Task: estimate the r2SCAN meta-GGA result for hexagonal IrGa2Al6 intermetallic (P-62m, #189).
Answer: reflectance (λ = 450 nm) 67 %, reflectance (λ = 550 nm) 67 %, reflectance (λ = 633 nm) 65 % and reflectance (λ = 650 nm) 64 %

Q: What does G0W0@r2SCAN, plus r2SCAN's shift by spin-orbit coupling give for defect chalcopyrite HgGa2S4 (I-4, #82) (on the r2SCAN structure)?
A: The computed E_gap is 2.97 eV.
Experimentally, HgGa2S4 (I-4) has a band gap of 2.84 eV (single crystal, photoelectric measurements).

Q: What does r2SCAN+rVV10 with HSE06 band edges give for ZrMo2(111) on SrSi6N8(010) (remark: this method failed a lab check: a barrier's change between two metals on one substrate)?
A: The Schottky barrier to the conduction band is 1.97 eV and the Schottky barrier to the valence band is 2.47 eV.

Task: estimate the r2SCAN meta-GGA result for Sn substituting for Ga (10-fold site) in Sc3Cu2Ga3 (Cmcm) (1 in 18).
Answer: a-axis lattice constant 4.126 angstrom, b lattice parameter 9.909 angstrom, lattice constant c 13.66 angstrom, mean distance between the dopant and its 10 nearest neighbours 2.861 angstrom and ΔV/V (per-atom volumes) 0.989 %

Task: estimate the r2SCAN meta-GGA result for triclinic V5W2Cr2 intermetallic (P-1, #2).
Answer: B0 170 GPa

Task: estimate the r2SCAN meta-GGA result for monoclinic thallium copper plutonium oxide (Tl2CuPu3O12) (C2/m, #12).
Answer: formation energy relative to the convex hull 120 meV per atom, cohesive energy 4.86 eV/atom, density 7.79 g/cm3 and formation enthalpy with spin-orbit coupling -2.044 eV/atom

Q: What does r2SCAN meta-GGA give for hexagonal hafnium iron phosphide (HfFeP) (P-62m, #189)?
A: The magnetic moment is 0.00 μ_B/atom.

Task: estimate the r2SCAN meta-GGA result for hexagonal silver copper aluminum oxide (AgCuAl2O4) (P-6m2, #187) (at 300 K).
Answer: frequency at which the normalised accumulated lattice thermal conductivity reaches 50% 144 cm⁻¹ and frequency at which the normalised accumulated lattice thermal conductivity reaches 90% 401 cm⁻¹